{"compound": "CuHg2AlTe4", "space_group": "Pmn2_1, orthorhombic", "method": "HSE06 with spin–orbit coupling", "undoped Seebeck coefficient (a, 900 K) [μV/K]": -296, "undoped Seebeck coefficient (b, 600 K) [μV/K]": -506, "undoped Seebeck coefficient (b, 900 K) [μV/K]": -343, "undoped Seebeck coefficient (c, 600 K) [μV/K]": -594, "undoped Seebeck coefficient (c, 900 K) [μV/K]": -386}
{"compound": "DyPdSb", "space_group": "P6_3mc, hexagonal", "method": "r2SCAN with spin–orbit coupling", "remark": "The undoped crystal's own electrons and holes change the coefficient by 10 μV/K or more up to 10²⁰ per cm³ at 300 K, up to 10²⁰ at 600 K and up to 10²⁰ at 900 K, and the second set's often at heavier doping and lower temperature too. Those values, of which some even have their sign reversed, hang on the overlap, and on giving electrons and holes the same relaxation time. In the DFT code and without spin-orbit coupling, HSE06 gives these bands no gap", "undoped Seebeck coefficient (300 K) [μV/K]": -14, "undoped Seebeck coefficient (600 K) [μV/K]": -9, "undoped Seebeck coefficient (900 K) [μV/K]": -4}